Calculated properties

AlGaSSe2 in Cc; vdW-DF3-opt2 (remark: doubtful: it includes the strain energy of another functional's geometry); E_mix (ref. Ga2SSe2 and Al2SSe2, both I41md) 3.472 meV/atom